Calculated properties

Task: estimate the DFT-PBEsol result for α-lithium metaaluminate.
Answer: unit cell volume (hexagonal axes) 96.56 Å³ and number of formula units Z 3